{"formula": "CdPrRbTe3", "sg": "Cmcm", "xc": "r2SCAN", "electronic permittivity by r2SCAN": 6.27}
{"formula": "GeKNO", "sg": "Pca21", "xc": "r2SCAN", "electronic permittivity by r2SCAN": 3.36}